First-principles data

Crystal  Space group  Functional  Remark  Total spin moment per formula unit [μB]
MgTaCo4  F-43m  r²SCAN  -  5.11
LaMnC  P-1  r²SCAN  -  0.00
La3RhSe2  P-3m1  r²SCAN  -  0.00
C38-type MnAlGe  -  r²SCAN  -  2.39
Sc8Al  I4/mmm  r²SCAN  -  0.00
MoAu2  P6/mmm, #191  WC  -  0.06
TiV2W  Fm-3m, #225  r²SCAN  -  2.8
KPdSe2  R-3m  r²SCAN  -  0.00
MnRuIr4  P2/m, #10  PBEsol  another spin order may be lower  1.65
BaZn2As2  P-3m1, #164  r²SCAN  -  0.00
U4Ir4GaSn  P4/m, #83  PBEsol+SOC  doubtful; another spin order may be lower  1.90
Mn2NiSn3  Cmmm, #65  r²SCAN  -  0.00
RbFeTe2  C2/c, #15  r²SCAN  -  0.00
Tl5VO5  C2/m, #12  PBE+U  -  0.00
YTiO3  Cc  r2SCAN+U  -  0.00
GaTi2TaO8  P2/c, #13  r2SCANh  -  0.00
SrRuCoO6  P312, #149  PBEsol  other calculations of this phase find no net moment  0.97
ZnPdF6  R-3, #148  r2SCAN0  -  0.00
MoTi2Cr2N5  R3m, #160  PBEsol  another spin order may be lower  4.48
PbGeMo2Te6  R3, #146  rev-vdW-DF2  another spin order may be lower  4.06
Co3Ir2Si5  P4/mmm  PBEsol  another spin order may be lower  0.70
Li2SnS3  C2/c  HSE06+D3  -  0.00
CrO2  Pnma, #62  r2SCAN+U  -  2.00
Sc3B4C  C2/m, #12  r²SCAN  the magnetic order is undecided  0.09
Rb5PuO6  C2/m, #12  r2SCAN+U  -  1.00
LuNi4Sb  F-43m, #216  r²SCAN  -  1.79
RbNiMoCl6  P2221  r2SCAN+U+rVV10  -  0.00
NaSr3TaO6  R-3c, #167  r²SCAN  -  0.00
V5RuFe4  P4/mmm, #123  PBEsol  -  3.60
Zr2Co2NiCuAl2  R3m  PBEsol  the magnetic order is undecided  0.61
Ti3Pd2Zn  P4mm  optB86b-vdW  -  0.62
Sn5W2S13  P312, #149  HSE06+D3  -  0.00